Simulation summary

At the r2SCAN level, TiMoAs (P6̄2m) shows a number of 3d electrons per titanium atom in filled states of 2.9, a centroid of the occupied Ti 3d PDOS (EF = 0) of -1.99 eV, a number of 4d electrons per molybdenum atom in filled states of 5.6, a centroid of the occupied Mo 4d PDOS (EF = 0) of -2.23 eV, a number of 4s electrons per arsenic atom in filled states of 1.4 and a centroid of the occupied As 4s PDOS (EF = 0) of -12.31 eV.
According to r2SCAN + SOC, CoRh₅Ir₂ (I4/mmm) has a Co orbital moment for magnetization along the a axis of 0.069 μ_B and an Ir orbital moment for magnetization along the a axis of 0.001 μ_B.
At the HSE06 + SOC level, Cs2In3 (I4/mmm) shows an intrinsic a-axis thermopower at 300 K of -261 μV K⁻¹, an intrinsic a-axis thermopower at 600 K of -152 μV K⁻¹, an intrinsic a-axis thermopower at 900 K of -111 μV K⁻¹, an intrinsic c-axis thermopower at 300 K of 82 μV K⁻¹, an intrinsic c-axis thermopower at 600 K of -175 μV K⁻¹ and an intrinsic c-axis thermopower at 900 K of -220 μV K⁻¹.
According to PBEsol+DMFT, MnCu₄ZnAlGa (P4/mmm) has a long-time d-shell moment in the paramagnet (maximum over sites) of 3.155 μ_B and an instantaneous d-shell moment (maximum over sites) of 3.364 μ_B.